Calculations on C19H16FeOS in P1 with r2SCAN with spin–orbit coupling yield a valence spin splitting of 4 meV and a conduction spin splitting of 0.00 meV.

Calculations on InTiNbO6 in P-31c with r2SCAN with spin–orbit coupling yield a valence spin splitting of 0.00 meV, a valence spin splitting coefficient α of 0.00 eV Å, a conduction spin splitting of 0.00 meV and a conduction spin splitting coefficient α of 0.00 eV Å.

Calculations on TlAuI6 in P-1 with r2SCAN with spin–orbit coupling yield a valence spin splitting of 0.00 meV, a valence spin splitting coefficient α of 0.00 eV Å, a conduction spin splitting of 0.00 meV and a conduction spin splitting coefficient α of 0.00 eV Å.

With r2SCAN with spin–orbit coupling, we obtain for CsTlZnF4 in P2_1/m a valence spin splitting of 0.00 meV, a valence spin splitting coefficient α of 0.00 eV Å, a conduction spin splitting of 0.00 meV and a conduction spin splitting coefficient α of 0.00 eV Å.

Calculations on tellurium hexafluoride (TeF6) in Pnma with r2SCAN with spin–orbit coupling yield a valence spin splitting of 0.00 meV, a valence spin splitting coefficient α of 0.00 eV Å, a conduction spin splitting of 0.00 meV and a conduction spin splitting coefficient α of 0.00 eV Å.

With r2SCAN with spin–orbit coupling, we obtain for BiAl2BO6 in C2/c a valence spin splitting of 0.00 meV, a valence spin splitting coefficient α of 0.00 eV Å, a conduction spin splitting of 0.00 meV and a conduction spin splitting coefficient α of 0.00 eV Å.

With r2SCAN with spin–orbit coupling, we obtain for C13H10ClN3OS in P-1 a valence spin splitting of 0.00 meV, a valence spin splitting coefficient α of 0.00 eV Å, a conduction spin splitting of 0.00 meV and a conduction spin splitting coefficient α of 0.00 eV Å.

Calculations on KBiTe2 in R-3m with r2SCAN with spin–orbit coupling yield a valence spin splitting of 0.00 meV, a valence spin splitting coefficient α of 0.00 eV Å, a conduction spin splitting of 0.00 meV and a conduction spin splitting coefficient α of 0.00 eV Å.

Calculations on uranium trioxide (UO3) in I4_1/amd with r2SCAN with spin–orbit coupling yield a valence spin splitting of 0.00 meV, a valence spin splitting coefficient α of 0.00 eV Å, a conduction spin splitting of 0.00 meV and a conduction spin splitting coefficient α of 0.00 eV Å.

With r2SCAN with spin–orbit coupling, we obtain for C8H4FN3O3 in P-1 a valence spin splitting of 0.00 meV, a valence spin splitting coefficient α of 0.00 eV Å, a conduction spin splitting of 0.00 meV and a conduction spin splitting coefficient α of 0.00 eV Å.

With r2SCAN with spin–orbit coupling, we obtain for C16H6S6 in C2/c a valence spin splitting of 0.00 meV, a valence spin splitting coefficient α of 0.00 eV Å, a conduction spin splitting of 0.00 meV and a conduction spin splitting coefficient α of 0.00 eV Å.

With r2SCAN with spin–orbit coupling, we obtain for RbPaTiO5 in C2/c a valence spin splitting of 0.00 meV, a valence spin splitting coefficient α of 0.00 eV Å, a conduction spin splitting of 0.00 meV and a conduction spin splitting coefficient α of 0.00 eV Å.

With r2SCAN with spin–orbit coupling, we obtain for Ba2PbB6O12 in R-3 a valence spin splitting of 0.00 meV, a valence spin splitting coefficient α of 0.00 eV Å, a conduction spin splitting of 0.00 meV and a conduction spin splitting coefficient α of 0.00 eV Å.

With r2SCAN with spin–orbit coupling, we obtain for Rb2Pa2O5F2 in I4/mmm a valence spin splitting of 0.00 meV, a valence spin splitting coefficient α of 0.00 eV Å, a conduction spin splitting of 0.00 meV and a conduction spin splitting coefficient α of 0.00 eV Å.

With r2SCAN with spin–orbit coupling, we obtain for lutetium pyrogermanate (Lu2Ge2O7) in P-1 a valence spin splitting of 0.00 meV, a valence spin splitting coefficient α of 0.00 eV Å, a conduction spin splitting of 0.00 meV and a conduction spin splitting coefficient α of 0.00 eV Å.

Calculations on Cs2SnAsH in P21/m with r2SCAN with spin–orbit coupling yield a valence spin splitting of 0.00 meV, a valence spin splitting coefficient α of 0.00 eV Å, a conduction spin splitting of 0.00 meV and a conduction spin splitting coefficient α of 0.00 eV Å.

With r2SCAN with spin–orbit coupling, we obtain for rubidium germanium chloride (RbGeCl3) in P2_1/m a valence spin splitting of 0.00 meV, a valence spin splitting coefficient α of 0.00 eV Å, a conduction spin splitting of 0.00 meV and a conduction spin splitting coefficient α of 0.00 eV Å.

Calculations on RbSr2BiO5 in Immm with r2SCAN with spin–orbit coupling yield a valence spin splitting of 0.00 meV, a valence spin splitting coefficient α of 0.00 eV Å, a conduction spin splitting of 0.00 meV and a conduction spin splitting coefficient α of 0.00 eV Å.

Calculations on C4H6F4O2 in P2_1/c with r2SCAN with spin–orbit coupling yield a valence spin splitting of 0.00 meV, a valence spin splitting coefficient α of 0.00 eV Å, a conduction spin splitting of 0.00 meV and a conduction spin splitting coefficient α of 0.00 eV Å.

Calculations on titanium dioxide(B) in C2/m with r2SCAN with spin–orbit coupling yield a valence spin splitting of 0.00 meV, a valence spin splitting coefficient α of 0.00 eV Å, a conduction spin splitting of 0.00 meV and a conduction spin splitting coefficient α of 0.00 eV Å.

With r2SCAN with spin–orbit coupling, we obtain for BaCeBr6 in Cc a valence spin splitting of 4 meV, a valence spin splitting coefficient α of 0.08 eV Å and a conduction spin splitting of 3 meV.

Calculations on Ca5Ga6O14 in Cmc2_1 with r2SCAN with spin–orbit coupling yield a valence spin splitting of 0.00 meV and a conduction spin splitting of 0.00 meV.

Calculations on C14H11CrNO2 in P-1 with r2SCAN with spin–orbit coupling yield a valence spin splitting of 0.00 meV, a valence spin splitting coefficient α of 0.00 eV Å, a conduction spin splitting of 0.00 meV and a conduction spin splitting coefficient α of 0.00 eV Å.

Calculations on NaLiBaGeS4 in I-4 with r2SCAN with spin–orbit coupling yield a valence spin splitting of 0.00 meV and a conduction spin splitting of 0.00 meV.

Calculations on C8H12S2 in Cmce with r2SCAN with spin–orbit coupling yield a valence spin splitting of 0.00 meV, a valence spin splitting coefficient α of 0.00 eV Å, a conduction spin splitting of 0.00 meV and a conduction spin splitting coefficient α of 0.00 eV Å.

Calculations on RbLi2Br2Cl in Cmcm with r2SCAN with spin–orbit coupling yield a valence spin splitting of 0.00 meV, a valence spin splitting coefficient α of 0.00 eV Å, a conduction spin splitting of 0.00 meV and a conduction spin splitting coefficient α of 0.00 eV Å.

Calculations on MgNb2Rh3Sb3 in Cc with r2SCAN with spin–orbit coupling yield a valence spin splitting of 12 meV, a conduction spin splitting of 0.00 meV and a conduction spin splitting coefficient α of 0.07 eV Å.

With r2SCAN with spin–orbit coupling, we obtain for C14H21NO in P2_1 a valence spin splitting of 0.00 meV and a conduction spin splitting of 0.00 meV.

Calculations on Sc2(SeO3)3·3H2O in R3c with r2SCAN with spin–orbit coupling yield a valence spin splitting of 0.00 meV and a conduction spin splitting of 0.00 meV.

Calculations on cesium octafluororhenate(VII) (CsReF8) in P4/nmm with r2SCAN with spin–orbit coupling yield a valence spin splitting of 0.00 meV, a valence spin splitting coefficient α of 0.00 eV Å, a conduction spin splitting of 0.00 meV and a conduction spin splitting coefficient α of 0.00 eV Å.

Calculations on stillwellite-type lead borophosphate with r2SCAN with spin–orbit coupling yield a valence spin splitting of 8 meV, a conduction spin splitting of 18 meV and a conduction spin splitting coefficient α of 0.23 eV Å.

Calculations on Rb2PbZnO4 in I-4 with r2SCAN with spin–orbit coupling yield a valence spin splitting of 0.00 meV, a valence spin splitting coefficient α of 0.05 eV Å and a conduction spin splitting of 0.00 meV.